DFT results

* CdSeO4 in Pmn21, holes: r²SCAN with spin–orbit coupling S at carrier concentration 1e+18 cm⁻³ and T = 300 K 784 μV/K, S at carrier concentration 1e+19 cm⁻³ and T = 300 K 586 μV/K, S at carrier concentration 1e+20 cm⁻³ and T = 300 K 390 μV/K, S at carrier concentration 1e+21 cm⁻³ and T = 300 K 210 μV/K
* AgAsNa2 in Cmcm, orthorhombic, mobile electrons: HSE06 with spin–orbit coupling S at carrier concentration 1e+18 cm⁻³ and T = 300 K -434 μV/K, S at carrier concentration 1e+19 cm⁻³ and T = 300 K -240 μV/K, S at carrier concentration 1e+20 cm⁻³ and T = 300 K -90 μV/K, S at carrier concentration 1e+21 cm⁻³ and T = 300 K -30 μV/K
* BGaH3NaO10P2 in C2/c, monoclinic, hole carriers: HSE06 with spin–orbit coupling (remark: The holes are so heavy that they may hop rather than move in bands, which the calculation assumes) S at carrier concentration 1e+18 cm⁻³ and T = 300 K 780 μV/K, S at carrier concentration 1e+19 cm⁻³ and T = 300 K 581 μV/K, S at carrier concentration 1e+20 cm⁻³ and T = 300 K 383 μV/K, S at carrier concentration 1e+21 cm⁻³ and T = 300 K 189 μV/K
* potassium lutetium sulfide in R-3m, rhombohedral, mobile electrons: r²SCAN with spin–orbit coupling S at carrier concentration 1e+18 cm⁻³ and T = 300 K -535 μV/K, S at carrier concentration 1e+19 cm⁻³ and T = 300 K -338 μV/K, S at carrier concentration 1e+20 cm⁻³ and T = 300 K -156 μV/K, S at carrier concentration 1e+21 cm⁻³ and T = 300 K -43 μV/K
* AgMgTe3Y in P21/m, monoclinic, hole carriers: r²SCAN with spin–orbit coupling (remark: The undoped crystal's own electrons and holes change the coefficient by 10 μV/K or more up to 10¹⁸ per cm³ at 600 K and up to 10¹⁹ at 900 K, and the second set's often at heavier doping and lower temperature too. Those values, of which some even have their sign reversed, hang on the gap, and on giving electrons and holes the same relaxation time. r2SCAN usually makes a gap too narrow. HSE06 gives these bands a gap of 0.89 eV) S at carrier concentration 1e+18 cm⁻³ and T = 300 K 408 μV/K, S at carrier concentration 1e+19 cm⁻³ and T = 300 K 220 μV/K, S at carrier concentration 1e+20 cm⁻³ and T = 300 K 91 μV/K, S at carrier concentration 1e+21 cm⁻³ and T = 300 K 39 μV/K
* LaLiO2 in P21/c, monoclinic, mobile electrons: HSE06 with spin–orbit coupling S at carrier concentration 1e+18 cm⁻³ and T = 300 K -595 μV/K, S at carrier concentration 1e+19 cm⁻³ and T = 300 K -397 μV/K, S at carrier concentration 1e+20 cm⁻³ and T = 300 K -209 μV/K, S at carrier concentration 1e+21 cm⁻³ and T = 300 K -70 μV/K
* orthorhombic magnesium germanium nitride in Pna21, orthorhombic, hole carriers: r²SCAN with spin–orbit coupling S at carrier concentration 1e+18 cm⁻³ and T = 300 K 546 μV/K, S at carrier concentration 1e+19 cm⁻³ and T = 300 K 350 μV/K, S at carrier concentration 1e+20 cm⁻³ and T = 300 K 174 μV/K, S at carrier concentration 1e+21 cm⁻³ and T = 300 K 85 μV/K
* Sr(OH)2 in Pnma, electrons: HSE06 with spin–orbit coupling S at carrier concentration 1e+18 cm⁻³ and T = 300 K -395 μV/K, S at carrier concentration 1e+19 cm⁻³ and T = 300 K -205 μV/K, S at carrier concentration 1e+20 cm⁻³ and T = 300 K -64 μV/K